r2SCAN+U run on FeTi₃(PO₄)₆ in R3 finished: formation energy from the elements = -2.5 eV atom⁻¹
r²SCAN run on Fe₂Rh₃Pd₃ in Pmmm finished: local magnetic moment on Fe = 3.45 μ_B
r²SCAN run on RhPt₅Cu₂ in Pbam finished: intraband plasma frequency = 5.48 eV, root-mean-square Fermi velocity = 4.87 ×10⁵ m/s, ρ_0 × λ = 8.62 ×10⁻¹⁶ Ω m², minimum unscreened plasma frequency = 5.32 eV, max. plasma freq. = 5.60 eV, product of resistivity and electron mean free path along the most favourable axis = 8.24 ×10⁻¹⁶ Ω m²
r2SCAN+U run on NaFeMo₂O₈ in C2/c finished: second-order elastic constant C44 = 24.5 GPa, second-order elastic constant C55 = 18.6 GPa, second-order elastic constant C66 = 24.0 GPa, second-order elastic constant C15 = -4.6 GPa, second-order elastic constant C25 = -8.4 GPa, second-order elastic constant C35 = -8.3 GPa
r2SCAN with HSE06 band edges run on SrBe₂N₂ in I4/mcm, oxygen dopant on a nitrogen site (O_N), in the growth that favours it most (remark: further charges may be stable) finished: formation energy at the VBM for charge state +1 = -2.05 eV
GGA-PBEsol run on YWN₃ in C2/m, (010)-oriented surface, 5.3 Å film finished: surface energy per unit area = 1.6 J/m2
r²SCAN run on Ca₂Pd₃Ga₄ in Fmmm finished: lightness in the CIE L*a*b* color space = 84, colour parameter a* = 2, CIELAB b* (+ yellow, − blue) = 4, C* value in CIELAB color space = 5
r²SCAN run on NiRhIrPt in P4mm finished: intraband plasma frequency = 5.10 eV, root-mean-square Fermi velocity = 3.81 ×10⁵ m/s, ρ_0 × λ = 7.92 ×10⁻¹⁶ Ω m², minimum unscreened plasma frequency = 3.74 eV, max. plasma freq. = 5.66 eV, product of resistivity and electron mean free path along the most favourable axis = 6.56 ×10⁻¹⁶ Ω m²
r2SCAN+U and HSE06 run on BaFe₂O(BO₃)₂ in R32 finished: maximum polar LO phonon wavenumber = 1369 cm⁻¹
r²SCAN run on La₆Ag₃Au in P2₁/m finished: calculated E_g = 0.0 eV
r2SCAN+U run on BiMn₃O₈ in P4₃32 finished: mean Bader atomic volume of bismuth = 17.7 Å³, mean Bader atomic volume of manganese = 6.7 Å³, mean Bader atomic volume of oxygen = 14.2 Å³
PBE0 run on hexagonal La₂O₃ in P-3m1, nitrogen dopant on an oxygen site (N_O) finished: metastable donor level (+/0) above E_v = 2.13 eV
HSE run on VZnCd₂Al₃ in C2/m (remark: doubtful: it includes the strain energy of another functional's geometry) finished: formation energy from the elements = 0.0 eV atom⁻¹
r2SCAN with spin–orbit coupling run on ordered In₀.₈₇₅Al₀.₁₂₅P in F-43m, holes in the valence band finished: thermoelectric power at 300 K and a carrier density of 1e+18 cm⁻³ = 535 μV/K, thermoelectric power at 300 K and a carrier density of 1e+19 cm⁻³ = 340 μV/K, thermoelectric power at 300 K and a carrier density of 1e+20 cm⁻³ = 167 μV/K, thermoelectric power at 300 K and a carrier density of 1e+21 cm⁻³ = 51 μV/K
r²SCAN run on Pt3Ge2 in Cmcm finished: lightness in the CIE L*a*b* color space = 78, colour parameter a* = 2, CIELAB b* (+ yellow, − blue) = 4, C* value in CIELAB color space = 4
r²SCAN run on Bi₃SbSeTe₅ in Imm2 finished: calculated density = 7.421 g/cc, mean distance to the closest neighbouring atom = 3.055 Å, lattice constant a = 4.357 Å, unit cell dimension b = 6.404 Å, c = 23.51 Å, average distance d_avg from Sb to the 6 nearest atoms = 3.202 Å
r2SCAN+rVV10 run on Sn₂InSbSe₅ in P2₁ finished: lattice constant a = 4.065 Å, unit cell dimension b = 13.28 Å, c = 9.339 Å
r²SCAN run on Pt₅InSi in P4/mmm finished: lattice vibrational free energy at 50 K = 26 meV/atom, lattice vibrational free energy at 100 K = 21 meV/atom, lattice vibrational free energy at 200 K = -3 meV/atom, lattice vibrational free energy at 298 K = -38 meV/atom, lattice vibrational free energy at 600 K = -188 meV/atom, lattice vibrational free energy at 1000 K = -446 meV/atom
r2SCAN+U run on Tl2SrUBr8 in P-1 finished: modulus of the U atomic spin moment with SO coupling = 1.85 μ_B, spin contribution to the total magnetic moment with SOC = 1.90 μB per formula unit
HSE run on CaRhGe₃ in I4mm finished: calculated E_g = 0.0 eV
G0W0 from r2SCAN run on AgInSiSe₄ in I-4 finished: smallest direct energy gap from single-shot GW with r²SCAN orbitals and eigenvalues = 2.59 eV, difference between the direct and fundamental band gaps (G0W0 from r2SCAN) = 0.11 eV
r2SCAN+rVV10 run on Cu₂WSe₄ in I-42m, at 300 K finished: median speed of heat-carrying phonons along the lowest-κ direction = 1.0 km/s, τ_median of heat carriers along the axis of smallest κ = 47 ps
r2SCAN+rVV10 shifted to the HSE06 gap run on Cs4SnGe3Cl12 in Im-3m finished: long-wavelength index of refraction = 2.33, optical permittivity ε_opt = 5.45, real refractive index (589 nm) = 2.52, optical absorption edge at 1 μm⁻¹ (direct transitions only) = 1.21 eV, calculated energy difference ΔE (absorption onset minus band gap) = 0.03 eV, optical absorption edge at 10 μm⁻¹ (direct transitions only) = 2.29 eV
r²SCAN run on ZrRh₄Zn₃ in R-3m finished: lightness in the CIE L*a*b* color space = 76, colour parameter a* = 4, CIELAB b* (+ yellow, − blue) = 0.00, C* value in CIELAB color space = 4
r²SCAN run on Mg₈RuAg₂ in C2/m finished: ε_2 at 3 eV excluding the intraband (Drude) term = 9.4, ε_2 at 5 eV excluding the intraband (Drude) term = 2.5
HSE run on MgZn₄Se₄Te in Cm finished: calculated E_g = 2.2 eV
r2SCAN with HSE06 band edges run on arsenopyrite FeAsS, missing iron atom (v_Fe) (remark: further charges may be stable) finished: E_ZPL (hole capture, initial charge 0) = 0.74 eV, E_rel (h⁺ capture at q = 0) = 0.13 eV, mean phonon energy E_ph for capture of a hole by the 0 charge state = 32 meV, luminescence peak if a centre of charge 0 captures a hole radiatively = 0.60 eV
GGA-PBEsol run on AlGe2Sb in I-42d finished: Debye temperature derived from elastic moduli = 296.5 K
r2SCAN+U run on YMoO₃ in Pnma finished: μ_0M = 0.00 T, energy of the lowest non-ferromagnetic order relative to the ferromagnetic state = -59 meV per magnetic atom
HSE run on L12 CrNi₃, +2% uniaxial strain along [001], other dimensions held finished: N(E) within ~0.2 eV of E_F = 0.612 states/eV per atom, spin polarization near the Fermi level = 0.79 %, highest spin magnetic moment among all atomic sites = 3.282 μ_B
r2SCAN+U+rVV10 run on PbFeCl₅ in C2/c finished: modulus of the Fe atomic spin moment with SO coupling = 3.89 μ_B
r²SCAN run on Co₆Ni₈Pt in R-3 finished: local magnetic moment on Co = 2.02 μ_B, local magnetic moment on Pt = 0.37 μ_B